DFT results

According to HSE, Li4FeW3O12 (P2) has a max abs(m) in Fe atomic spheres of 3.44 μB.
At the r²SCAN level, KNH2SO3 (Pbcm) shows a root-mean-square displacement of K along one axis at 0 K of 0.064 Å, a root-mean-square displacement of N along one axis at 0 K of 0.072 Å, a root-mean-square displacement of H along one axis at 0 K of 0.144 Å, a root-mean-square displacement of S along one axis at 0 K of 0.051 Å and a root-mean-square displacement of O along one axis at 0 K of 0.074 Å.